Simulation summary

Na4CePu3S8 [R-3m] was studied in r²SCAN, where its in-plane (ab) electron effective mass equals 12 m0.